When monoclinic ScVWO$_7$ (C2/m, no. 12) is calculated with r2SCAN+rVV10, the volume of the unit cell is 532.0 Å³, the number of atoms in the cell is 40 and the volume per atom is 13.30 Å³.

When tetragonal MnCoIrGe (P4$_2$/mmc, no. 131) is calculated with DFT (r2SCAN), the volume of the unit cell is 104.1 Å³ and the number of formula units Z is 2.

When hexagonal MnCoGe is calculated with DFT (PBE), the volume of the unit cell (6 atoms) is 74.01 Å³.

When HfSnPtSe6 (R3) is calculated with r2SCAN+D3(BJ), the volume of the unit cell (hexagonal axes, 27 atoms) is 670.7 Å³.

When tetragonal Hf$_2$WIn (P4/mmm, no. 123) is calculated with PET-OMat-S (machine-learned potential), the volume of the unit cell (Z = 1) is 81.15 Å³.

When rhombohedral In$_2$TeS$_2$ (R$\bar{3}$m, no. 166) is calculated with DFT (r2SCAN), the volume of the unit cell (hexagonal axes) is 391.9 Å³ and the number of formula units Z is 3.

We ran SevenNet-l3i5 (machine-learned potential) on CaMn5S6 (C2/m) (remark: not the ground state) and found that its volume of the unit cell (Z = 2) is 439.8 Å³.

We ran DFT (r2SCAN) on hexagonal La$_2$CuPaO$_6$ (P6$_3$/mmc, no. 194) and found that its volume of the unit cell is 315.8 Å³, its number of formula units Z is 2 and its volume per atom is 15.79 Å³.

When tetragonal ZnBe$_4$Se$_2$Te$_3$ (I$\bar{4}$m2, no. 119) is calculated with MACE-MPA-0 (machine-learned potential), the volume of the unit cell is 437.8 Å³ and the number of formula units Z is 2.

When triclinic AlH$_3$TeO$_6$ (P1, no. 1) is calculated with r2SCAN+rVV10, the volume of the unit cell (Z = 1) is 104.3 Å³.

We ran DFT (PBE) on wurtzite MgO (P63mc) and found that its volume of the unit cell (Z = 2) is 49.91 Å³ and its volume per atom is 12.48 Å³.

When rhombohedral Co$_2$In$_3$Ni$_2$ (R3m, no. 160) is calculated with SevenNet-l3i5 (machine-learned potential), the volume of the unit cell (hexagonal axes, 21 atoms) is 343.6 Å³.

We ran DFT (r2SCAN) on Sr2Ni5Zn5 (Pmmm) and found that its volume of the unit cell (Z = 1) is 189.0 Å³.

When trigonal Ga$_3$SbAs$_2$ (P3m1, no. 156) is calculated with DFT (PBEsol), the volume of the unit cell is 148.0 Å³ and the number of formula units Z is 1.

We ran DFT (r2SCAN) on tetragonal YPtAu (I4mm, no. 107) and found that its volume of the unit cell (6 atoms) is 120.5 Å³ and its volume per atom is 20.09 Å³.

When hexagonal LaPd$_2$Al$_3$ (P6/mmm, no. 191) is calculated with DFT (r2SCAN), the volume of the unit cell (6 atoms) is 111.4 Å³ and the volume per atom is 18.56 Å³.

When Th2Ge (I4/mcm) is calculated with SevenNet-0 (machine-learned potential), the volume of the unit cell is 335.8 Å³ and the number of formula units Z is 4.

We ran PET-MAD-S 1.6 (machine-learned potential) on tetragonal ordered Mg$_3$In$_{0.5}$Al$_{0.5}$ (P4/mmm, no. 123) and found that its volume of the unit cell (8 atoms) is 171.2 Å³.

We ran r2SCAN+rVV10 on trigonal KLi$_5$Se$_3$ (P3m1, no. 156) and found that its volume of the unit cell (9 atoms) is 171.3 Å³.

When Zr2Hf2S7Se (Cm) is calculated with hybrid DFT (HSE06), the volume of the unit cell is 567.9 Å³ and the number of atoms in the cell is 24.

We ran PET-OMat-S (machine-learned potential) on monoclinic AlSi (P2$_1$/m, no. 11) and found that its volume of the unit cell (Z = 2) is 66.67 Å³ and its volume per atom is 16.67 Å³.

When tetragonal KAgSO$_4$ (I$\bar{4}$, no. 82) is calculated with DFT (PBEsol), the volume of the unit cell is 260.9 Å³ and the number of formula units Z is 2.

When rock-salt barium telluride is calculated with PET-OMat-S (machine-learned potential), the volume of the unit cell is 356.5 Å³ and the number of atoms in the cell is 8.

When hexagonal KScS$_2$ (P6$_3$/mmc, no. 194) is calculated with MACE-MPA-0 (machine-learned potential), the volume of the unit cell is 187.2 Å³ and the number of atoms in the cell is 8.

When ZnInAsS (R3m) is calculated with hybrid DFT (HSE06), the volume of the unit cell (hexagonal axes) is 293.7 Å³ and the number of atoms in the cell is 12.

We ran DFT (r2SCAN) on trigonal PtAgAu (P3m1, no. 156) and found that its volume of the unit cell is 49.47 Å³, its number of formula units Z is 1 and its volume per atom is 16.49 Å³.

We ran DFT (PBEsol) on orthorhombic ZrTi$_2$S (Cmcm, no. 63) and found that its volume of the unit cell (16 atoms) is 253.6 Å³.

When Hg7Cu (Fmmm) is calculated with HSE12s, the volume of the unit cell is 739.6 Å³, the number of formula units Z is 4 and the volume per atom is 23.11 Å³.

We ran DFT (PBEsol) on PbHgZn6S8 (P3m1) and found that its volume of the unit cell is 341.4 Å³ and its number of atoms in the cell is 16.

When tetragonal Ti$_6$Nb$_4$CoPd (I4/mmm, no. 139) is calculated with MS0, the volume of the unit cell (Z = 2) is 389.4 Å³.

When monoclinic Na$_2$CaZrO$_4$ (C2/m, no. 12) is calculated with DFT (PBEsol), the volume of the unit cell (16 atoms) is 205.7 Å³.

We ran PBE0 on beta-alumina (NaAl$_{11}$O$_{17}$) and found that its volume of the unit cell (58 atoms) is 610.7 Å³.